Computed values

* orthorhombic BaPtZn<sub>3</sub> [Imma, #74], Ba 3d core level, reference: barium, in space group 229: DFT-r2SCAN binding energy from the Fermi level 780.13 eV, binding energy shift -0.37 eV, initial state part of the shift -0.59 eV, screening part of the shift 0.22 eV
* monoclinic Sc<sub>2</sub>Mn<sub>2</sub>Sn<sub>2</sub>C [C2/m, #12]: DFT-r2SCAN field gradient Vzz (Sc) 3.65 ×10²¹ V/m², field gradient's asymmetry (Sc) 0.49, quadrupole coupling size (Sc) 19.4 MHz, highest NQR line (Sc) 4.06 MHz, field gradient Vzz (Mn) -6.25 ×10²¹ V/m², field gradient's asymmetry (Mn) 0.14
* orthorhombic indium oxide (In<sub>2</sub>O<sub>3</sub>) [Pbcn, #60], S incorporated on the O sublattice, on the 8d position, fractional coordinates 0.15, 0.39, 0.4: DD-RSH-CAM (remark: further charges may be stable) transition level above valence band (+4/0) 2.18 eV, transition level below conduction band (+4/0) 1.18 eV
* monoclinic Ga<sub>2</sub>Te<sub>2</sub>Se [Cc, #9]: r²SCAN and r²SCAN+rVV10 refractive indices for light polarised (at θ = 85° from z and φ = 180° from x) 2.873, refractive indices for light polarised (along b) 2.916, refractive indices for light polarised (at θ = 5° from z and φ = 0° from x) 3.027
* amorphous B<sub>0.35</sub>C<sub>0.65</sub> (2.583 g/cc): r²SCAN+rVV10 (remark: a learned potential made the glass) harmonic heat capacity (500 K) 1.42 J/(g K), harmonic heat capacity (600 K) 1.59 J/(g K)
* cubic LaMgCu<sub>4</sub> [F-43m, #216]: DFT-r2SCAN bulk modulus 88 GPa
* tetragonal La<sub>2</sub>ZnSb<sub>4</sub> [P-4m2, #115]: r²SCAN+rVV10 elastic constant (C11) 116 GPa, elastic constant (C12) 48.9 GPa, elastic constant (C13) 46.6 GPa, elastic constant (C33) 69.8 GPa, elastic constant (C44) 34.0 GPa, elastic constant (C66) 54.2 GPa
* BaFe2Cl8 [C2/c]: r²SCAN+U+rVV10 formation energy -1.5 eV per atom
* cubic MnPt<sub>6</sub>Cu [Fm-3m, #225]: DFT-r2SCAN volume 15 Å³ per atom
* Li2MnV(PO4)2F2 [P-1]: r²SCAN+U net magnetic moment 0.0 μB per atom
* monoclinic TmMoO<sub>4</sub>F [C2/m, #12], Cl incorporated on the O sublattice, 4i site at (0.26, 0, 0.45): DFT-HSE06 (remark: 4f levels left out) transition level above valence band (+1/0) 3.46 eV, transition level below conduction band (+1/0) 1.76 eV
* rhombohedral Sr<sub>2</sub>CoRh [R3m, #160]: DFT-r2SCAN formation energy -0.1 eV per atom